[r2SCAN+rVV10] amorphous Ag25Te66Se9 (remark: a learned potential made the glass): density = 6.64 g/cm³
[PBEsol on HSE06 bands+SOC] Al2BAs3 (P3m1), +1% biaxial strain in the (0001) plane: electron mobility at 300 K (mean over directions) = 1462 cm²/(V s), electron mobility at 300 K (in the strained plane, on average) = 1847 cm²/(V s), electron mobility at 300 K (normal to the strained plane) = 692.8 cm²/(V s), hole mobility at 300 K (mean over directions) = 360.4 cm²/(V s), hole mobility at 300 K (in the strained plane, on average) = 473.6 cm²/(V s), hole mobility at 300 K (normal to the strained plane) = 134.0 cm²/(V s)
[vdW-DF3-opt1] CaSn2Pb2S5 (Imm2) (remark: doubtful: it includes the strain energy of another functional's geometry): energy of mixing from CaPb4S5 and CaSn4S5 in the Immm structure = 2.666 meV/atom
[r2SCAN+rVV10] WMo2STe2Se3 (Cm): mean electron effective mass = 0.63 m_e
[a model fitted to full electron-phonon transport (PBEsol, on bands fitted to HSE06's)] monoclinic disilver carbonate (remark: not converged): best power factor with holes, as a mean over directions, by a model fitted to full matrix elements = 5.2 μW/(cm K²)
[DFT (r2SCAN)] molybdenum mononitride (P6_3/mmc), dilute substitutional barium impurity at the molybdenum site: heat of solution at saturation = 5.82 eV, change of volume = 16.6 Å³ per solute atom
[DFT (r2SCAN)] Sc2PtGe2 (C2/m): mean Bader basin volume (Sc) = 11.6 Å³, mean Bader basin volume (Pt) = 24.6 Å³, mean Bader basin volume (Ge) = 21.7 Å³
[r2SCAN+U shifted to the HSE06 gap] Na9U3Si4O20F2 (P2/m): calculated onset above band gap = 2.46 eV, onset of direct absorption at 10 per μm = 4.85 eV, direct absorption at 589 nm = 0.00 per μm, efficiency of an ideal solar cell 0.5 μm thick by direct absorption = 0.7 %